Computed values

Compound & Space group & System & Theory & Remark & Result & experimental value \\
\hline
TlLiCa3O4 & Cm & - & MACE-MPA-0 (machine-learned potential) & - & minimum optical phonon frequency ω_min at the Γ point (imaginary modes negative) 39.55 cm-1 & - \\
VO5P & C2/m, no. 12 & - & r²SCAN+rVV10 & elastically unstable & elastic constant C46 -25.9 GPa & - \\
Rh5V & Cmmm, no. 65 & - & r2SCAN meta-GGA & - & imaginary part of the interband dielectric function at 0.5 eV 172; imaginary part of the interband dielectric function at 0.75 eV 127; imaginary part of the interband dielectric function at 1 eV 95; imaginary part of the interband dielectric function at 1.25 eV 85; imaginary part of the interband dielectric function at 1.5 eV 70; imaginary part of the interband dielectric function at 2 eV 46 & - \\
YTiTaIr2 & I-4m2 & - & r2SCAN meta-GGA & - & calculated band-gap energy 0.00 eV & - \\
Li2SrCu2N2 & I41/amd & - & r2SCAN meta-GGA & - & ΔH_f -0.45 eV/atom & - \\
Ga4InAgTe8 & C2, no. 5 & - & r²SCAN+rVV10 & - & energy separation between the two highest valence bands 0.03 eV & - \\
InF3 & R-3c, no. 167 & geometry optimized with r2SCAN & r²SCAN0 & - & calculated minimum direct band gap 7.76 eV & band gap 8.2 eV \\
Co4WTa & P-3m1, no. 164 & - & EAM (force field) & - & minimum optical phonon frequency ω_min at the Γ point (imaginary modes negative) 56.68 cm-1 & - \\